Q: What does r2SCAN give for ZrCuSiAs-type LaZnAsO [P4/nmm]?
A: The computed Kane energy of the transition across the least direct gap is 0.00 eV and the computed height of the onset of absorption above the band gap is 1.23 eV.

Task: estimate the r2SCAN+rVV10 result for trigonal Mg3SnI6Cl2 [P-3m1].
Answer: computed Kane energy of the transition across the least direct gap 2.04 eV

Q: What does r2SCAN+rVV10 give for rhombohedral K4HgP2 [R-3m]?
A: The computed Kane energy of the transition across the least direct gap is 0.00 eV.

Task: estimate the r2SCAN+rVV10 result for LiTl2AgTe2 [P-4m2] (gap: HSE06, wavelength: 589, thickness: 500).
Answer: computed Kane energy of the transition across the least direct gap 0.39 eV